Simulation summary

Within DFT (PBEsol), Ra2BiSb3O12 (C2) is found to have a cell volume (36 atoms) of 603.0 Å³.

NiPt3Si8 (Pm-3m) was studied in DFT (r2SCAN), where its cell volume equals 183.2 Å³ and its number of formula units Z equals 1.

Within DFT (r2SCAN), GdHg<sub>3</sub>In<sub>4</sub> (I4/mmm, #139) is found to have a cell volume of 398.9 Å³ and a number of atoms in the cell of 16.

Within PBE+D3(BJ), In<sub>3</sub>GaSe<sub>2</sub>S<sub>2</sub> (P3m1, #156) is found to have a cell volume (8 atoms) of 213.1 Å³ and a volume per atom of 26.64 Å³.

Within DFT (PBEsol), Ti2Ge (I4/mcm) is found to have a cell volume of 189.5 Å³, a number of formula units Z of 4 and a volume per atom of 15.79 Å³.

RhNiAl<sub>2</sub> (Cm, #8) was studied in DFT (PBEsol), where its cell volume equals 102.4 Å³ and its number of formula units Z equals 2.

Y2Zn3P4 (P63/mmc) was studied in DFT (r2SCAN), where its cell volume (18 atoms) equals 360.9 Å³.

Cs<sub>2</sub>PdCl<sub>4</sub> (Cmce, #64) was studied in r2SCAN+rVV10, where its cell volume equals 879.2 Å³ and its number of formula units Z equals 4.

Within DFT (PBEsol), WMoRuNi (P-1, #2) is found to have a cell volume (Z = 1) of 54.47 Å³.

Within GFN1-xTB (tight binding), TiO<sub>2</sub>(B) is found to have a cell volume of 253.8 Å³ and a number of formula units Z of 8.

Cs<sub>4</sub>Co<sub>2</sub>SeS<sub>3</sub>F<sub>2</sub> (Cm, #8) was studied in hybrid DFT (HSE06), where its cell volume (Z = 2) equals 544.5 Å³ and its volume per atom equals 22.69 Å³.

Within DFT (r2SCAN), LiTlCl2 (Cmcm) is found to have a cell volume of 411.3 Å³ and a number of formula units Z of 4.

In2GaAl2Sb5 (Cm) was studied in DFT (PBEsol), where its cell volume (20 atoms) equals 618.5 Å³.

SrLaRu2Ge2 (P4mm) was studied in DFT (PBEsol), where its cell volume (6 atoms) equals 131.8 Å³ and its volume per atom equals 21.97 Å³.

Within DFT (r2SCAN), Zn<sub>3</sub>MnS<sub>4</sub> (I-42m, #121) is found to have a cell volume (Z = 2) of 321.8 Å³.

NaICl2 (P63/mmc) was studied in DFT (r2SCAN), where its cell volume equals 256.7 Å³ and its number of atoms in the cell equals 8.